First-principles data

r2SCAN run on T′-La2PdO4 (I4/mmm) finished: formation energy = -2.82 eV per atom
r²SCAN+U run on SrLaMnO4 (I4mm) finished: reflectance (450 nm) = 11 %, reflectance (550 nm) = 7 %, reflectance (633 nm) = 23 %, reflectance (650 nm) = 22 %
r²SCAN+SOC run on FeCo2Ni9 (P4/mmm) finished: orbital moments (spins along c, Co) = 0.091 μB, orbital moments (spins along a, Co) = 0.090 μB
r²SCAN+SOC run on RbTiCl5 (Imm2) finished: valence spin splitting = 0.00 meV, conduction spin splitting = 4 meV